Computed values

Co3 Sc2 Ti1 (Cmmm)
functional: r2SCAN
CIELAB lightness L*: 76
CIELAB a*: -2
CIELAB b* (+ yellow, − blue): -5
CIELAB chroma: 5

Nb14 Pt1 Ta1 (Cmmm)
functional: r2SCAN
CIELAB lightness L*: 83
CIELAB a*: 1
CIELAB b* (+ yellow, − blue): 5
CIELAB chroma: 5

Pt1 Sn1 Ti6 (Pm-3)
functional: r2SCAN
CIELAB lightness L*: 80
CIELAB a*: 4
CIELAB b* (+ yellow, − blue): 7
CIELAB chroma: 8

Ni1 Pb3 Pt2 Y3 (P-62m)
functional: r2SCAN
CIELAB lightness L*: 77
CIELAB a*: 1
CIELAB b* (+ yellow, − blue): 0.00
CIELAB chroma: 1

Mg1 Pt9 Ta2 (P4/mmm)
functional: r2SCAN
CIELAB lightness L*: 80
CIELAB a*: 2
CIELAB b* (+ yellow, − blue): -4
CIELAB chroma: 5

CaScSn (P4/nmm)
functional: r2SCAN
CIELAB lightness L*: 72
CIELAB a*: -2
CIELAB b* (+ yellow, − blue): 0.00
CIELAB chroma: 2

ZrNb2Ga4 (I4/mmm)
functional: r2SCAN
CIELAB lightness L*: 74
CIELAB a*: 4
CIELAB b* (+ yellow, − blue): -4
CIELAB chroma: 6

Sc2MoNi9 (P4/mmm)
functional: r2SCAN
CIELAB lightness L*: 85
CIELAB a*: -3
CIELAB b* (+ yellow, − blue): 2
CIELAB chroma: 4

CoTe (P63/mmc)
functional: r2SCAN
CIELAB lightness L*: 75
CIELAB a*: 2
CIELAB b* (+ yellow, − blue): 4
CIELAB chroma: 5

Ag2 Y3 Zn1 (P4/mmm)
functional: r2SCAN
CIELAB lightness L*: 75
CIELAB a*: 0.00
CIELAB b* (+ yellow, − blue): 13
CIELAB chroma: 13

CuAl (P-6m2)
functional: r2SCAN
CIELAB lightness L*: 86
CIELAB a*: 0.00
CIELAB b* (+ yellow, − blue): -1
CIELAB chroma: 2

Al1 Ge1 Zr1 (Cmcm)
functional: r2SCAN
CIELAB lightness L*: 78
CIELAB a*: -2
CIELAB b* (+ yellow, − blue): 0.00
CIELAB chroma: 2

Ca5 Pd1 Pt4 (P4/mmm)
functional: r2SCAN
CIELAB lightness L*: 87
CIELAB a*: 2
CIELAB b* (+ yellow, − blue): 9
CIELAB chroma: 9

Ba1 La1 Pd4 Sn2 (P-6m2)
functional: r2SCAN
CIELAB lightness L*: 69
CIELAB a*: -3
CIELAB b* (+ yellow, − blue): 1
CIELAB chroma: 3

Pd5 Pt2 Zn1 (Pbam)
functional: r2SCAN
CIELAB lightness L*: 87
CIELAB a*: 1
CIELAB b* (+ yellow, − blue): 4
CIELAB chroma: 4

In7 Sr2 (P-3m1)
functional: r2SCAN
CIELAB lightness L*: 85
CIELAB a*: 3
CIELAB b* (+ yellow, − blue): 1
CIELAB chroma: 3

C1 Ga1 Y3 (Pm-3m)
functional: r2SCAN
CIELAB lightness L*: 73
CIELAB a*: 3
CIELAB b* (+ yellow, − blue): -7
CIELAB chroma: 8

PdCu5Al2 (Pbam)
functional: r2SCAN
CIELAB lightness L*: 80
CIELAB b* (+ yellow, − blue): 12
CIELAB chroma: 15

P4 S1 Sc5 (I4/m)
functional: r2SCAN
CIELAB lightness L*: 68
CIELAB a*: -2
CIELAB b* (+ yellow, − blue): 0.00
CIELAB chroma: 2

Y3IrAl3GeSi (P-6)
functional: r2SCAN
CIELAB lightness L*: 75
CIELAB a*: 1
CIELAB b* (+ yellow, − blue): -1
CIELAB chroma: 2

Ir1 Ni1 Yb1 (Imma)
functional: r2SCAN
CIELAB lightness L*: 82
CIELAB a*: 3
CIELAB b* (+ yellow, − blue): 7
CIELAB chroma: 8

Rh2 Sb1 Sc1 (I4/mmm)
functional: r2SCAN
CIELAB lightness L*: 78
CIELAB a*: 0.00
CIELAB b* (+ yellow, − blue): 5
CIELAB chroma: 5

Ag5 In1 Sr1 (I-4m2)
functional: r2SCAN
CIELAB lightness L*: 88
CIELAB a*: 0.00
CIELAB b* (+ yellow, − blue): 8
CIELAB chroma: 8

As1 Ni2 P1 Rh2 (P4mm)
functional: r2SCAN
CIELAB lightness L*: 77
CIELAB a*: 2
CIELAB b* (+ yellow, − blue): 4
CIELAB chroma: 4

B3 Co1 Hf1 (Cmcm)
functional: r2SCAN
CIELAB lightness L*: 78
CIELAB a*: -3
CIELAB b* (+ yellow, − blue): 7
CIELAB chroma: 8

La1 Sc3 (Imm2)
functional: r2SCAN
CIELAB lightness L*: 83
CIELAB a*: -1
CIELAB b* (+ yellow, − blue): 0.00
CIELAB chroma: 1

La3 S3 Se1 (R-3)
functional: r2SCAN+rVV10
CIELAB lightness L*: 50
CIELAB a*: -1
CIELAB b* (+ yellow, − blue): -6
CIELAB chroma: 6

ZrTaMoIr (F-43m)
functional: r2SCAN
CIELAB lightness L*: 80
CIELAB a*: 1
CIELAB b* (+ yellow, − blue): -6
CIELAB chroma: 6

As3 Ba1 Mo3 (P6₃/m)
functional: r2SCAN
CIELAB lightness L*: 73
CIELAB a*: -2
CIELAB b* (+ yellow, − blue): -2
CIELAB chroma: 3

Ca3 Pd2 Sb4 (C2/m)
functional: r2SCAN+rVV10
CIELAB lightness L*: 73
CIELAB a*: 5
CIELAB b* (+ yellow, − blue): 1
CIELAB chroma: 5

Ga4 Pd1 Rh5 (P4/mmm)
functional: r2SCAN
CIELAB lightness L*: 78
CIELAB a*: -1
CIELAB b* (+ yellow, − blue): 3
CIELAB chroma: 3

Bi2 Ga1 In9 (P4/mmm)
functional: r2SCAN
CIELAB lightness L*: 93
CIELAB a*: 0.00
CIELAB b* (+ yellow, − blue): 0.00
CIELAB chroma: 0.00